ZnCdGa4O8 (space group #12), sheared by +2.4% between the [001] and [010] axes by GW (G0W0@PBEsol) → theoretical min. direct gap 2.545 eV
Ca4Al2Si2O11 (space group #5), V_Ca, lattice site 2a (0 0 0), growth environment most favourable for its incorporation by r2SCAN with HSE06 band edges (remark: further charges may be stable) → defect formation energy ΔHD,q (q = -1, EF = EV) 3.37 eV, defect formation energy ΔHD,q (q = -2, EF = EV) 5.17 eV